Simulation summary

HfMgN4Nb2 (P2/m) | r2SCAN meta-GGA | N(EF): 0.34 per eV per atom
La4N4Zr (R-3m) | r2SCAN+rVV10 | avg. Bader charge (La): 1.27 e | avg. Bader charge (Zr): 2.16 e | avg. Bader charge (N): -1.82 e
SnTi2Y (Cmcm) | r2SCAN meta-GGA | average Bader volume of Y: 17.9 Å³ | average Bader volume of Ti: 16.1 Å³ | average Bader volume of Sn: 38.1 Å³
4H-SiC channel with an a-P2Ti2O9 dielectric | r2SCAN with hybrid band edges (remark: a learned potential made the glass; this method failed a lab check: barrier for electrons) | conduction band discontinuity ΔEc (positive if higher in the insulator): 0.989 eV
AuTa5 (Cmmm) | r2SCAN meta-GGA | N(EF) including spin-orbit coupling: 0.84 per eV per atom
AgGaTe3Zn (Cm), point defect V(Ga), in the growth environment that most promotes this defect | r2SCAN+rVV10 with HSE06 band edges (remark: further charges may be stable) | formation energy ΔEf with the Fermi level at the center of the bandgap: 0.91 eV
Ir3Si/a-ZrO2 gate stack | r2SCAN meta-GGA (remark: a learned potential made the glass; this method failed a lab check: effective work function on HfO₂) | effective work function: 4.63 eV
AsIn2P (I-42d) | r2SCAN+rVV10 | 1D u_rms(In) at 298 K: 0.107 Å | 1D u_rms(As) at 298 K: 0.100 Å | 1D u_rms(P) at 298 K: 0.099 Å
Cu3GaLa2 (Fmmm), (001) face, outermost layer CuGa, subsurface 2 Cu | r2SCAN meta-GGA | work function: 4.03 eV
corundum (aluminium oxide), point defect H(i) | HSE06 hybrid DFT | metastable charge-state transition level (+/0) referenced to the VBM: 6.06 eV | metastable charge-state transition level (+/0) under the CBM: 2.04 eV | metastable charge-state transition level (0/-) referenced to the VBM: 4.91 eV | metastable charge-state transition level (0/-) under the CBM: 3.19 eV
AlCo2Fe (Fm-3m), (110) face, outermost layer AlCo2Fe, subsurface AlCo2Fe | r2SCAN meta-GGA | azimuthally averaged tensile surface stress: 1.4 N/m
BBeMo (P6_3/mmc) | r2SCAN with the coupling to phonons | Sommerfeld constant γ from r2SCAN: 2.85 mJ/(mol K²)